Simulation summary

HfIr [P4/mmm, #123], lattice parameters set to NbIr values / HSE12s (remark: without LO-TO splitting) / ω$_{max}$(Γ) 166 cm-1